Crystal & Space group & Functional & Density of electronic states at εF [per eV per atom] \\
\hline
Cu5Ge2 & R-3m & r²SCAN & 0.31 \\
MgZrRhPd & F-43m & r²SCAN & 0.55 \\
yttrium palladium bismuthide & P6_3mc & r²SCAN & 0.076 \\
ZrTi2ZnC & P4/mmm & r²SCAN & 0.43 \\
Tl3MnCr2S6 & C2/m & r²SCAN & 0.26 \\
Zr3PtAl3 & Cmcm & r²SCAN & 0.54 \\
Y2Pd9Zn & P4/mmm & r²SCAN & 0.76 \\
La8Bi5Se & I-4 & r2SCAN+rVV10 & 0.96 \\
Ni3Sn-type LaAl3 & P63/mmc & r²SCAN & 0.34 \\
Ti4Nb2Ge3N3 & C2/c & r²SCAN & 0.48 \\
BiCu2O3 & C2/m & r2SCAN+U & 0.038 \\
Pd8Cu2Al & C2/m & r²SCAN & 0.80 \\